Task: estimate the r²SCAN+U result for monoclinic Sr<sub>2</sub>GdMoO<sub>6</sub> (No. 14).
Answer: percent change in lattice parameter a per 1% change in volume 0.33, per cent change in b-axis length for a unit-cell volume change of 1 per cent 0.33 and Δc/c (%) per 1% ΔV/V 0.34